Simulation summary

MACE-MPA-0 (machine-learned potential) gives Ca2LaMg3 (P4/mmm) a unit-cell volume (Z = 1) of 187.4 Å³.
PBEsol gives Mn2MoN (R-3m) (remark: not the ground state) a unit-cell volume (hexagonal axes) of 128.8 Å³ and a number of formula units Z of 3.
r²SCAN predicts that AgAlCs2F6 (Fm-3m) has a unit-cell volume (Z = 4) of 657.2 Å³.
r²SCAN predicts that La5Sn4 (Pnma) has a unit-cell volume of 1214 Å³ and a number of formula units Z of 4.
r²SCAN predicts that BLiS4Zn2 (Pmn21) has a unit-cell volume of 277.4 Å³, a number of formula units Z of 2 and a volume per atom of 17.34 Å³.
HSE06 predicts that defect chalcopyrite CdGa2Te4 has a unit-cell volume (14 atoms) of 461.0 Å³.
PBEsol predicts that rock-salt SrTe (Fm-3m) has a unit-cell volume (8 atoms) of 289.7 Å³.
PBE predicts that CrDy2Ge2 (C2/m) has a unit-cell volume of 421.2 Å³, a number of atoms in the cell of 20 and a volume per atom of 21.06 Å³.